Computed values

Formula, Symmetry, System, Method, Result
C₇H₄INO₄, "P2₁/c, no. 14", -, r2SCAN+rVV10, energy above the hull (EAH) 450 meV/atom; E_coh per atom 4.98 eV/atom; calculated density 2.44 g/cm³; SOC-corrected formation energy -0.214 eV/atom
HfPtSe₆Sn, "P312, no. 149", -, r2SCAN+rVV10, calculated density 7.044 g/cm³; average nearest-neighbor distance 2.570 Å; unit cell dimension a 6.469 Å; length of lattice vector c 6.284 Å; avg. distance from Se to its 3 NNs 2.640 Å
Bi4CuSnIr7Te2Se9, P1, temperature: 300, "Boltzmann equation in PET-MAD, on a structure that the potential relaxed and DFT didn't", "relative weight of the Wigner coherence term in κ_lat at 300 K (BTE with an ML interatomic potential) 6.27 %; four-phonon scattering rate normalized to the total rate for heat-carrying phonons at 300 K (BTE with MLP force constants) 9.9 %; MFP below which phonons contribute 50% of κ_lat at 300 K (ML potential, BTE) 67.7 nm; κL along a at 300 K (MLIP, BTE) 2.82 W/mK; MLIP-BTE κl ∥ b at 300 K 2.93 W/mK; lattice contribution to the c-axis thermal conductivity at 300 K from Boltzmann transport theory with a machine learning potential (MLP) 2.76 W/mK"
Ca₂CoNpO₆, "P2₁/c, no. 14", -, r2SCAN+U, principal EFG component Vzz at the Ca site -2.40 ×10²¹ V/m²; asymmetry parameter η of the Ca EFG tensor 0.60; magnitude of the Ca quadrupole coupling constant 2.36 MHz; frequency of the uppermost Ca NQR line 0.488 MHz; principal EFG component Vzz at the Co site 9.69 ×10²¹ V/m²; asymmetry parameter η of the Co EFG tensor 0.31
Al₂CaLaSi₂, "P3̄m1, no. 164", -, DFT (r2SCAN), theoretical E_gap 0.00 eV
Cu₃S₄Sb, "P4̄3m, no. 215", -, DFT (r2SCAN), bare intraband plasma frequency ħω_p 1.88 eV; absorptance averaged over the solar spectrum in the opaque limit 71 %; visible light transmission (VLT) through a 10 nm film 58 %; average imaginary part of the interband relative permittivity (800–2500 nm) 9.7
Au₆Si, "P4/mmm, no. 123", -, BEEF-vdW, bulk modulus B0 111 GPa
B₂La₃Pt₁₃, "P6/mmm, no. 191", -, DFT (r2SCAN), La 5d partial density of states at the Fermi level per eV per La atom 0.19; La 4f partial density of states at the Fermi level per eV per La atom 0.039; Pt 5d partial density of states at the Fermi level per eV per Pt atom 0.84; B 2p partial density of states at the Fermi level per eV per B atom 0.15
Sr3Ca2Mg, Cmmm, -, DFT (r2SCAN), elastic stiffness C11 28.5 GPa; elastic stiffness C12 5.2 GPa; elastic stiffness C13 14.4 GPa; elastic stiffness C22 26.5 GPa; elastic stiffness C23 15.0 GPa; elastic stiffness C33 16.8 GPa
MgPd₂Zn₂, "P4/mbm, no. 127", -, DFT (r2SCAN), magnitude of the Pd quadrupole coupling constant 117 MHz; frequency of the uppermost Pd NQR line 35.0 MHz; principal EFG component Vzz at the Zn site -3.50 ×10²¹ V/m²; asymmetry parameter η of the Zn EFG tensor 0.42; magnitude of the Zn quadrupole coupling constant 10.3 MHz; frequency of the uppermost Zn NQR line 2.99 MHz
AgLaS₂SrTe, "Cmcm, no. 63", -, r2SCAN+rVV10, principal EFG component Vzz at the Ag site 3.93 ×10²¹ V/m²; asymmetry parameter η of the Ag EFG tensor 0.08; principal EFG component Vzz at the Sr site -3.60 ×10²¹ V/m²; asymmetry parameter η of the Sr EFG tensor 0.12; magnitude of the Sr quadrupole coupling constant 26.5 MHz; frequency of the uppermost Sr NQR line 4.42 MHz
O₁₃V₆, "Fmmm, no. 69", -, r2SCAN+U, avg. Bader charge (V) 2.26 e; avg. Bader charge (O) -1.04 e